r²SCAN+rVV10 run on trigonal Ag₂F (10-10)/rhombohedral InF₃ (01-12) junction finished: shortest interfacial contact distance = 2.05 angstrom, interface dipole barrier = 0.147 eV
r²SCAN+rVV10 run on cubic CoSi₂ (111)/hexagonal BeO (11-20) junction finished: shortest interfacial contact distance = 1.84 angstrom, interface dipole barrier = 1.60 eV
r²SCAN+rVV10 run on trigonal BaZnO₂ (0001)/tetragonal BaCu₂O₂ (100) junction finished: shortest interfacial contact distance = 1.84 angstrom
r²SCAN+rVV10 run on trigonal Ag₂F (10-10)/cubic Cu₃TaS₄ (110) junction finished: shortest interfacial contact distance = 1.93 angstrom, interface dipole barrier = 0.908 eV
r²SCAN+rVV10 run on MgCu2-type NdPt₂ (111)/monoclinic Ta₂O₅ (100) junction finished: shortest interfacial contact distance = 2.30 angstrom, interface dipole barrier = -1.05 eV
r²SCAN+rVV10 run on orthorhombic Y₄C₅ (110)/monoclinic ZnSiO₃ (110) junction finished: shortest interfacial contact distance = 2.07 angstrom, interface dipole barrier = -1.21 eV
r²SCAN+rVV10 run on cubic ScS (100)/tetragonal Ba₃SiO₅ (001) junction finished: shortest interfacial contact distance = 1.90 angstrom, interface dipole barrier = 3.28 eV
r²SCAN+rVV10 run on Fm-3m Pd(100) on P63mc InN(10-10), fit 3 finished: shortest interfacial contact distance = 2.06 angstrom, interface dipole barrier = 0.398 eV
r²SCAN+rVV10 run on hexagonal NbSe₂ (0001)/zircon-type YVO₄ (100) junction finished: shortest interfacial contact distance = 2.90 angstrom, interface dipole barrier = -0.129 eV
r²SCAN+rVV10 run on R-3m Bi(01-12) on R-3m AgInO2(01-12) finished: shortest interfacial contact distance = 2.49 angstrom, interface dipole barrier = -0.41 eV
r²SCAN+rVV10 run on Fm-3m Al(110) on Ia-3 La2O3(110) finished: shortest interfacial contact distance = 1.80 angstrom, interface dipole barrier = 3.56 eV
r²SCAN+rVV10 run on orthorhombic NiSi (011)/trigonal AgScSe₂ (10-10) junction finished: shortest interfacial contact distance = 2.27 angstrom, interface dipole barrier = -0.48 eV